Calculations on Mo₂FeCsO₈ (P3̄) with r2SCAN+U yield a u_rms,∥c(O, 298 K) of 0.166 angstrom and a r.m.s. amplitude of thermal vibration of O transverse to the c-axis at T = 298 K of 0.138 angstrom.
With r2SCAN+rVV10, we obtain for C10H8ClMnN3O2 (P-1) a largest sphere-integrated spin magnetisation of 4.06 μB.
Calculations on Pd₂BaSi (R3̄m) (on the lattice of BaPd2Ga) with PBEsol yield a ρλ figure of merit for c-axis transport of 83.86 10⁻¹⁶ Ω m².
With r2SCAN+U+rVV10, we obtain for Mn₃TeO₈ (C2/m) an average volume per atom of 10.6 Å3/atom.
With rVV10, we obtain for a nanosheet of VCl₃ (P3̄1m) (2 layers) a workfunction of 6.09 eV.
With ωB97X, we obtain for Pb4SSe2Te (P4/mmm) (+0.5% biaxial strain in the (001) plane) a computed direct gap E_g,dir of 4.279 eV.
Calculations on AlCoF6 (R-3) with r²SCAN yield a near-E_F spin polarization of -100 % and a largest local spin magnetic moment μ_spin of 3.260 μB.
With HSE06, we obtain for Fe on Ga's site in GaAl2Sb3 (Cc) a transition level ε(0/−) measured from the VBM of 0.25 eV and a transition level ε(0/−) measured down from the CBM of 1.34 eV.
Calculations on the (11-1) surface of Ca2Pd2In (C2/c) (ending in In over Ca) with r²SCAN yield a workfunction of 3.27 eV.
With r2SCAN+U and HSE06, we obtain for TmMnO3 (Pnma) a wavenumber of the most intense infrared band of 376 1/cm, an infrared intensity I_IR of the strongest IR-active phonon of 625 km/mol, a combined IR intensity of all vibrational modes of 4030 km/mol and a highest polar LO phonon frequency of 714 1/cm.
Calculations on MoIn₃F₆ (Fm3̄m) with r2SCAN+U yield an average volume per atom of 19.2 Å3/atom.
With r²SCAN, we obtain for NbTaCuS₄ (P3m1) a crystallographic density D_x of 6.08 g/cc, a decomposition energy (negative if stable) of 34 meV/atom and a density of states at the Fermi level of 0.32 per eV per atom.
In experiments on NaB(OH)4 (triclinic, P-1), the density is 1.91 g/cm³. With r²SCAN, we obtain for NaB(OH)4 (P212121) a convex hull distance ΔE_hull of 0.0 meV/atom, a cohesive energy of 4.42 eV/atom and a crystallographic density D_x of 2.08 g/cc.
With PBEsol, we obtain for a neutral Sr vacancy in Sr2CoCuP2 (P-6m2) (24-atom cell, from the pure elements) (remark: doubtful) a defect formation energy of 3.46 eV.
With r²SCAN, we obtain for Eu2PdCuP2 (P-6m2) (remark: without LO-TO splitting) a highest Γ-point phonon frequency of 320 1/cm.
With r²SCAN, we obtain for AlTaCo₂ (P4/mmm) (on the lattice of Ti2TaAl) a bulk modulus K of 42 GPa.
With WC, we obtain for VTi₂Ge₆(001) surface (C222) (6.7 Å film) a computed VBM–CBM gap of 0.00 eV.
With r2SCAN+U, we obtain for Na2MnCr2O6 (Cmcm) an E_form of -2.19 eV/atom.
Calculations on CrNiRh2 (P4/mmm) with r²SCAN yield a mean atoms-in-molecules (AIM) charge on Cr of 0.97 e, a mean atoms-in-molecules (AIM) charge on Ni of 0.00 e and a mean atoms-in-molecules (AIM) charge on Rh of -0.48 e.
Calculations on MgNa₂B₄C₄ (P2/c) with r2SCAN+rVV10 yield an E_form of -0.15 eV/atom.
Calculations on VIn₃Fe₂O₉ (P6₃mc) with r2SCAN+U yield an E_form of -1.92 eV/atom.
With r²SCAN, we obtain for Ni3Si2 (Cmcm) a net magnetic moment μ of 0.00 μ_B/atom.
With r2SCAN+rVV10 and r2SCAN, we obtain for TaK₇As₄ (Pmn2₁) (remark: signs depend on the cell's orientation) a piezo coefficient d15 of -5.0 pC/N, a piezo coefficient d24 of 6.6 pC/N, a piezo coefficient d31 of -1.0 pC/N, a piezo coefficient d32 of 7.7 pC/N and a piezo coefficient d33 of -12.7 pC/N.
Calculations on Mo_Y in yttrium aluminum garnet (Al₅Y₃O₁₂) with r2SCAN with HSE06 band edges yield a transition level ε(3+/2+) measured from the VBM of 0.90 eV, a transition level ε(3+/2+) measured down from the CBM of 5.35 eV, a transition level ε(2+/+) measured from the VBM of 2.20 eV, a transition level ε(2+/+) measured down from the CBM of 4.05 eV, a transition level ε(+/0) measured from the VBM of 4.22 eV and a transition level ε(+/0) measured down from the CBM of 2.04 eV.
Calculations on dilute B_Si in ThCr2Si2-type Co₂SrSi₂ (I4/mmm) with r²SCAN (remark: with a chemical potential of -1.01 eV for the replaced atom) yield an enthalpy of solution from the pure element of -0.22 eV.
With r2SCAN+U, we obtain for FeLi₃K₂O₄ (P2₁/c) an rms vibrational amplitude of potassium along a single axis at T = 0 K of 0.060 angstrom, an rms vibrational amplitude of lithium along a single axis at T = 0 K of 0.080 angstrom, an rms vibrational amplitude of iron along a single axis at T = 0 K of 0.040 angstrom and an rms vibrational amplitude of oxygen along a single axis at T = 0 K of 0.062 angstrom.
Calculations on GaPd₂CaSi (P4/nmm) with r²SCAN yield an imaginary dielectric function ε_2 (interband only) at 0.5 eV of 92, an imaginary dielectric function ε_2 (interband only) at 0.75 eV of 51, an imaginary dielectric function ε_2 (interband only) at 1 eV of 26, an imaginary dielectric function ε_2 (interband only) at 1.25 eV of 19, an imaginary dielectric function ε_2 (interband only) at 1.5 eV of 18 and an imaginary dielectric function ε_2 (interband only) at 2 eV of 8.5.
With PBEsol + SOC, we obtain for SrYSn6 (P4/mmm) a superconducting gap parameter Δ of 0.41 meV, a superconducting gap spread of 23 %, a superconducting London penetration depth of 44 nm, a coherence length of 260 nm, a Sommerfeld constant γ including the electron-phonon factor (1 + λ) of 15 mJ/(K² mol of formula units) and a total density of states at E_F (spin up + spin down) of 0.46 per eV per atom.
When NbLaO4 (fergusonite, C2/c) is measured, the refractive index is 2.187 (single crystal, greatest principal value). With r²SCAN, we obtain for tetragonal NbLaO₄ a high-frequency dielectric constant of 4.33, a lattice contribution to the static dielectric constant of 12.4, a refr. index of 2.08, a Δn of 0.049, a reflectance in the transparent region below the gap of 0.123 and an electronic polarizability of 10.7 Å³ per formula unit.
Calculations on CsBe₂BO₃F₂ (R32) with r²SCAN yield a convex hull distance ΔE_hull of 0.0 meV/atom, a cohesive energy of 5.79 eV/atom and a crystallographic density D_x of 3.36 g/cc.
Calculations on Hᵢ in Bi₂Se₃O₁₀ (C2/c) with r2SCAN with HSE06 band edges yield a transition level ε(+/−) measured from the VBM of 2.37 eV and a transition level ε(+/−) measured down from the CBM of 2.62 eV.
With r²SCAN, we obtain for In₅Ru₆Nb (Cmmm) a spectral reflectance R(λ) at 450 nm of 53 %, a spectral reflectance R(λ) at 550 nm of 50 %, a spectral reflectance R(λ) at 633 nm of 48 % and a spectral reflectance R(λ) at 650 nm of 47 %.